Calculated properties

TASK predicts that Ti4RhCo3 (P4/mmm) (on the lattice of Sc4RhCo3) (remark: doubtful) has a DOS within ~0.2 eV of E_F of 0.756 states/eV per atom, a spin polarization around the Fermi energy of 5.82 % and a largest atomic spin magnetic moment of 1.876 μ_B.

r2SCAN+rVV10 predicts that a Co substitutional on Zn (6-fold site) in cubic Zn₃Ti₃N (No. 227) (1 out of 12) has a substitutional energy of 0.5 eV.